## As1 Au1 Cu1 K4 P1 [Cm, no. 8]
DFT-r2SCAN results
unit cell volume: 441.9 Å³
number of formula units Z: 2

## Co1 H6 Na1 Th1 [F-43m, no. 216]
DFT-r2SCAN results
unit cell volume (Z = 4): 339.5 Å³

## Hf2 O6 Te1 [I4/mmm, no. 139]
r²SCAN+rVV10 results
unit cell volume (Z = 2): 202.0 Å³
volume per atom: 11.22 Å³

## Nb3 Sn1 [Pm-3m, no. 221]
WC results
unit cell volume (4 atoms): 73.36 Å³
volume per atom: 18.34 Å³

## Cu1 F6 Fe1 [P21/m, no. 11]
DFT-r2SCAN results
unit cell volume: 196.5 Å³
number of formula units Z: 2

## Sn2TiS3Se3 [P3m1]
rVV10 results
unit cell volume: 216.3 Å³
number of atoms in the cell: 9

## N6 Sc1 Ti5 [C2/m, no. 12]
PET-MAD-S 1.6 (machine-learned potential) results
unit cell volume: 235.6 Å³
number of atoms in the cell: 24

## AlAsS4 [I-4]
PET-OMat-S (machine-learned potential) results
unit cell volume (12 atoms): 305.9 Å³